Computed values

Crystal & Space group & System & Functional & Remark & Computed band gap [eV] & lab value \\
\hline
SnCaRb2Po4 & I-42m, tetragonal & - & r²SCAN+rVV10 & - & 1.07 & - \\
AlGaBr2Cl2 & Fmm2, orthorhombic & - & HSE06 & - & 4.59 & - \\
BiF3 & Fm-3m & - & HSE06 & - & 5.91 & - \\
wurtzite MgO & - & constrained to the ZnO lattice & HSE06@PBE & - & 5.32 & unstrained MgO (phase not stated): band gap = 7.8 eV (bulk value, approximate) \\
SnBaS2 & P21/c, monoclinic & - & r²SCAN+rVV10 & - & 2.22 & band gap = 2.4 eV (monoclinic) \\
Mg2ZnP2 & P2/m & - & HSE06 & - & 1.26 & - \\
VSnRbO4 & P3, trigonal & - & HSE06 & - & 4.11 & - \\
Ta3W2HfN6 & Pmm2, orthorhombic & - & rev-vdW-DF2 & - & 0.00 & - \\
W3Sr2K2O12 & C222, orthorhombic & - & HSE06 & - & 5.93 & - \\
Si2GeSn & P-4m2, tetragonal & ε_biax = +2% in the (001) plane & WC & - & 0.00 & - \\
Sn3Si & P63mc, hexagonal & - & r2SCAN & - & 0.00 & - \\
Cs2SiCl3I3 & R3m & - & PBEsol & - & 1.05 & - \\
cubic PbTiO3 & Pm-3m & - & HSE03 & - & 2.50 & - \\
HfLa2N2Se2 & I4/mmm, tetragonal & - & an optimally tuned hybrid with spin-orbit coupling & - & 1.86 & - \\
CoSrH3 & Pm-3m, cubic & - & r2SCAN & - & 1.93 & - \\
Rh3DyC & Pm-3m, cubic & - & r2SCAN & 4f levels left out & 0.00 & - \\